| compound | space group | functional | result |
|---|---|---|---|
| Be2CdZn2Te5 | I-4m2, No. 119 | r²SCAN | unit cell volume 547.0 Å³; number of atoms in the cell 20 |
| TiPt2Cu | I4/mmm | LDA | cell volume V (8 atoms) 109.3 Å³ |
| Ta9Sn2Pb | C2/m, No. 12 | SOGGA | cell volume V (Z = 2) 437.6 Å³ |
| Sr2Bi2O2S3 | C2/m | r²SCAN | unit cell volume 411.8 Å³; number of atoms in the cell 18 |
| Tl2LiIrCl6 | I4/m | r²SCAN | unit cell volume (20 atoms) 476.9 Å³; volume per atom 23.85 Å³ |
| Sr2Au6InGa | C2/m, No. 12 | r²SCAN | unit-cell volume 482.4 Å³; number of formula units Z 2 |
| KRb2Cu3AsP | R3m | N12 | volume of the conventional unit cell (hexagonal axes, Z = 3) 607.9 Å³ |
| S | P3221, No. 154 | LDA | unit-cell volume (3 atoms) 63.78 Å³; volume per atom 21.26 Å³ |
| HfWMo2S8 | C2 | rVV10 | cell volume 468.3 Å³; number of formula units Z 2; volume per atom 19.51 Å³ |
| ordered Hf0.5Ti0.5O2 | Pmmm, No. 47 | r²SCAN | unit cell volume 137.7 Å³; number of atoms in the cell 12; volume per atom 11.48 Å³ |
| Cd3SiO5 | R3m, No. 160 | HSE06 | unit cell volume (hexagonal axes, Z = 3) 464.9 Å³; volume per atom 17.22 Å³ |
| Ag4Au4Sn | Imm2, No. 44 | SevenNet-l3i5 (machine-learned potential) | unit-cell volume (18 atoms) 337.0 Å³ |